Calculated properties

r2SCAN predicts that Fe4MoSc (F-43m) has a distance between nearest iron atoms of 2.44 Å, a minimum molybdenum–iron bond distance d_min of 2.86 Å and a minimum scandium–iron bond distance d_min of 2.86 Å.
r2SCAN with spin–orbit coupling gives Pb2CrO7Te (P21/c) a SOC-induced valence-band spin splitting of 0.00 meV, a valence-band spin-splitting coefficient α of 0.00 eV Å, a conduction-band spin splitting Δc of 0.00 meV and a conduction-band spin-splitting constant α of 0.00 eV Å.
r2SCAN gives Te2SO4F6 (P212121) an electron Fröhlich coupling constant of 9.87 and an effective LO phonon energy ħω_LO of 46 meV.
r2SCAN gives AgPd2Ca (P4/mmm) a minimum calcium–palladium bond distance d_min of 2.89 Å and a minimum palladium–silver bond distance d_min of 2.89 Å.